At the LDA level, Mg5HgSe4Te2 in P3m1 shows a hole eff. mass (directional harmonic avg.) of 0.328 m_e.
At the HSE06 level, Cs2BaSrSb2 in Pmma (2 + 2 superlattice) shows a hole eff. mass (directional harmonic avg.) of 1.257 m_e.
According to r2SCAN, SrAu2SnSe4 in I222 has a hole eff. mass (directional harmonic avg.) of 0.701 m_e, a Voigt–Reuss–Hill shear modulus of 7.01 GPa, a modulus of elasticity (Hill average) of 19.25 GPa, a Voigt-Reuss-Hill Poisson ratio ν_VRH of 0.373 and a speed of sound (longitudinal, polycrystalline) of 2.286 km/s.
At the r2SCAN level, TiSnS4 in Imma (1:1 superlattice) (remark: doubtful) shows a hole eff. mass (directional harmonic avg.) of 0.311 m_e.